Compound; Space group; Case; Functional; Remark; Result
Sr2CoGe; #160; -1% uniaxial strain along [0001]; r2SCAN+rVV10; -; "density of states within about 0.2 eV of the Fermi energy 0.999 states/eV per atom; strain energy Es 0.471 meV/atom; uniaxial tensile stress (negative in compression) -0.467 GPa"
Mg2PN3; Cmc21; interstitial H, in the growth that favours it most; r2SCAN with HSE06 band edges; -; formation energy for EF in the middle of the band gap 2.29 eV
Cs3NpBr6; #14; -; r2SCAN+rVV10; -; magnetic polarization J 0.11 T
NiRh5Se8; #216; -; r²SCAN; -; "ε2^inter(3 eV) 12; ε2^inter(5 eV) 4.3"
Sc4CBiSb; #63; -; r²SCAN; -; "product of resistivity and electron mean free path along the least favourable axis 33.0 ×10⁻¹⁶ Ω m²; current spin polarization 19 %"
Y2O3; Ia-3; C migration by the vacancy mechanism, bixbyite, on O's site, paired with a vacancy of O, charge -2; HSE; At the highest saddle the closed shell isn't the lowest electronic state; "barrier to long-range migration in three dimensions 2.51 eV; energy at the top of the highest solute-atom jump 2.38 eV"
Ba8Ag5Au; #82; -; r²SCAN; metallic, and in good metals electrons carry most of the heat; "K/G 3.55; longitudinal sound velocity 2.18 km s⁻¹; shear wave velocity 0.99 km s⁻¹; Debye velocity 1.11 km s⁻¹; T_Debye 98 K; theoretical minimum κL 0.20 W m⁻¹ K⁻¹"
Fr4TiSe4; #121; -; r2SCAN+rVV10; -; CBM effective mass 2.90 m0
LuOs2Al2B; #123; -; GGA-PBEsol; doubtful; ΔHf -0.42 eV atom⁻¹
CuInSn; F-43m; -; r2SCAN-L; -; ΔHf 0.01 eV atom⁻¹
Cs2YbIBrCl2; #107; -; r2SCAN with spin–orbit coupling; -; "SOC-induced valence-band spin splitting 0.00 meV; SOC-induced conduction-band spin splitting 0.00 meV"
Y3Pt2Ge3; Cmcm; -; r²SCAN; -; volume per atom 20.4 Å3/atom
La6In2N; #225; -; r²SCAN; -; "C11 79.5 GPa; C12 23.4 GPa; C44 29.8 GPa"
Y4ZnIn; #123; -; r²SCAN; -; "Drude plasma frequency 2.64 eV; root-mean-square Fermi velocity 3.58 ×10⁵ m/s; ρ0 × λ 27.0 ×10⁻¹⁶ Ω m²; minimum unscreened plasma frequency 1.09 eV; Drude plasma energy (maximum over directions) 3.14 eV; ρλ product along the best axis 19.2 ×10⁻¹⁶ Ω m²"
Zr5Ti5Sn6; Amm2; -; r²SCAN; -; "NN Ti–Ti separation 2.78 Å; shortest Ti–Sn distance 2.81 Å; shortest Zr–Sn distance 2.88 Å"
ordered Cs0.5Rb0.375Na0.125Cl; #166; -; r2SCAN+rVV10; -; "EFG Vzz (Rb) 2.44 ×10²¹ V/m²; quadrupole asymmetry parameter for rubidium 0.65; magnitude of the Rb quadrupole coupling constant 7.88 MHz; highest pure quadrupole resonance frequency of rubidium 4.21 MHz; EFG Vzz (Na) 0.106 ×10²¹ V/m²; quadrupole asymmetry parameter for sodium 0.00"